Simulation summary

Within r2SCAN+rVV10, Mn₉C₂N₄ in P4₂/mnm is found to have a cell volume per atom of 10.2 Å^3/atom.
Gd2ReC2 in Pnma was studied in r²SCAN, where its E_form equals -0.47 eV atom⁻¹.
Within r2SCAN+U+rVV10, PuTiBr₆ in C2/m is found to have an effective mass of holes at an angle of 6° to [101̄] of 43 m0.
the ScPt₃ (110)/AgI (110) interface was studied in r2SCAN+rVV10 (remark: this method failed a lab check: work of separation), where its work of separation per unit area equals 1.63 J/m2.
Ag₄AuZn₂ in Pbam was studied in r²SCAN, where its electronic density of states N(E_F) with SO coupling equals 0.29 per eV per atom.
Within GGA-PBEsol, Zr₂NiSb in Amm2 is found to have an isotropic aggregate V_S of 2.763 km s⁻¹ and a Debye temperature derived from elastic moduli of 343.2 K.
Within HSE06 + spin-orbit coupling, electrons in Ba2Lu2O5 in P4/mmm is found to have a thermopower S with 1e+18 carriers/cm³ at 300 K of -447 μV K⁻¹, a thermopower S with 1e+19 carriers/cm³ at 300 K of -254 μV K⁻¹, a thermopower S with 1e+20 carriers/cm³ at 300 K of -93 μV K⁻¹ and a thermopower S with 1e+21 carriers/cm³ at 300 K of -24 μV K⁻¹.
Y₄RuGa₁₂ in Im3̄m was studied in r²SCAN, where its minimum Ru–Ga interatomic distance equals 2.49 angstrom, its nearest-neighbour spacing d(Ga–Ga) equals 2.79 angstrom and its minimum Y–Ga interatomic distance equals 3.03 angstrom.
NbOsSb in F4̄3m was studied in r²SCAN, where its energy above the convex hull equals 0.0 meV per atom, its cohesive energy per atom equals 6.09 eV atom⁻¹, its D_calc equals 11.28 g/cc and its E_form (SOC) equals -0.377 eV atom⁻¹.
Sr₃Ce₂UAs₆ in C2/m was studied in r2SCAN+rVV10, where its cell volume per atom equals 28.3 Å^3/atom.
Within r2SCAN+rVV10, PdSbSe₄ in C2/m is found to have an electronic density of states N(E_F) with SO coupling of 0.64 per eV per atom.
Within r²SCAN, Fe₂N in P1̄ is found to have a C24 of -1.7 GPa, a C25 of 4.9 GPa, a C26 of 7.4 GPa, a C34 of -3.7 GPa, a C35 of 14.8 GPa and a C36 of 1.7 GPa.